Computed values

According to r²SCAN, Sr4PaNp3N8 [#166] has an energy above hull (E_hull) of 5 meV per atom, an E_coh per atom of 5.50 eV/atom, a density of states at the Fermi energy of 0.24 per eV per atom, a Sommerfeld parameter γ from the bare DOS at E_F of 9.1 mJ/(mol K²), a density of 8.70 g/cm³ and a DFT+SOC formation energy of -1.447 eV/atom.
According to r2SCAN+rVV10, amorphous Te36S25Se25Ge14 (remark: a learned potential made the glass) has a phonon entropy at 300 K of 5.03 k_B per atom and a zero-point energy of 28.0 meV per atom.
At the r2SCAN+U level, SrCa7Mn6Ti2O23 [#1] shows an energy above hull (E_hull) of 41 meV per atom, a density of states at the Fermi energy of 0.07 per eV per atom, a Sommerfeld parameter γ from the bare DOS at E_F of 6.6 mJ/(mol K²) and a density of 4.45 g/cm³.
At the r²SCAN level, AgRh2F11 [#140] shows an energy above hull (E_hull) of 48 meV per atom, an E_coh per atom of 3.19 eV/atom, a density of states at the Fermi energy of 0.52 per eV per atom, a Sommerfeld parameter γ from the bare DOS at E_F of 17.1 mJ/(mol K²) and a density of 4.31 g/cm³.
According to r²SCAN, LaPd2Sn2 [#12] has an energy above hull (E_hull) of 29 meV per atom, an E_coh per atom of 4.56 eV/atom, a density of states at the Fermi energy of 0.50 per eV per atom, a Sommerfeld parameter γ from the bare DOS at E_F of 5.95 mJ/(mol K²), a density of 8.46 g/cm³ and a DFT+SOC formation energy of -0.830 eV/atom.
According to r2SCAN, harmonic, BaS7 [#5] (element: Ba) has an edge wavenumber ratio ν_high/ν_low for the first gap in the r2SCAN lattice vibration spectrum (1 in the absence of a gap) of 1.22, a zero-point energy E_ZP from r2SCAN phonons of 38.5 meV per atom, a r²SCAN-calculated S_vib at 298 K of 276.8 J/(mol K), a mean vibration frequency of barium atoms with the r²SCAN meta-GGA of 78 1/cm, a mean force constant of Ba (r2SCAN) of 65 N/m and an RMS displacement of Ba along one axis at 0 K (r2SCAN) of 0.048 Å.
At the r²SCAN level, Ca2Y [#63] shows an energy above hull (E_hull) of 65 meV per atom, an E_coh per atom of 2.70 eV/atom, a density of states at the Fermi energy of 0.99 per eV per atom, a Sommerfeld parameter γ from the bare DOS at E_F of 6.99 mJ/(mol K²) and a density of 2.41 g/cm³.
At the r²SCAN level, La2Ni4InAs3 [#115] shows an energy above hull (E_hull) of 77 meV per atom, an E_coh per atom of 4.55 eV/atom, a density of states at the Fermi energy of 0.50 per eV per atom, a Sommerfeld parameter γ from the bare DOS at E_F of 11.7 mJ/(mol K²) and a density of 8.00 g/cm³.
At the r2SCAN+rVV10 level, amorphous SiO2-B2O3 (molar ratio 97.4:2.6) (remark: a learned potential made the glass) shows a phonon entropy at 300 K of 1.66 k_B per atom and a zero-point energy of 106 meV per atom.
According to PBEsol+DMFT, a (1 1 0) slab of Cr3CN [#63] (5.3 Å film) has a Sommerfeld coefficient γ of 23.685 mJ/(mol K²).
According to r²SCAN, Sr2NiPt3Sb4 [P-4m2] has an energy above hull (E_hull) of 42 meV per atom, an E_coh per atom of 4.32 eV/atom, a density of states at the Fermi energy of 0.55 per eV per atom, a Sommerfeld parameter γ from the bare DOS at E_F of 12.9 mJ/(mol K²), a density of 9.48 g/cm³ and a DFT+SOC formation energy of -0.751 eV/atom.
At the r2SCAN+rVV10 level, Ba6PdSe5 [#12] shows a vibrational entropy S_vib at T = 50 K of 102 J/(mol K), a vibrational entropy S_vib at T = 100 K of 254 J/(mol K), a vibrational entropy S_vib at T = 200 K of 444 J/(mol K), a vibrational entropy S_vib at T = 298 K of 560 J/(mol K), a vibrational entropy S_vib at T = 600 K of 768 J/(mol K) and a vibrational entropy S_vib at T = 1000 K of 920 J/(mol K).